Calculated properties

DFT (r2SCAN) predicts that BiAlAu2 in R-3m, rhombohedral (remark: metallic, and in good metals electrons carry most of the heat) has a bulk over shear modulus of 3.36, a longitudinal sound speed of 3.27 km/s, a transverse sound speed of 1.51 km/s, a mean sound speed of 1.70 km/s, a Debye temperature of 182 K and a minimum lattice thermal conductivity of 0.45 W/(m K). r²SCAN with HSE06 band edges predicts that Rb_{i} in NZP-type rubidium zirconium phosphate (remark: further charges may be stable) has a transition level above valence band (+1/0) of 5.04 eV and a transition level below conduction band (+1/0) of 1.29 eV.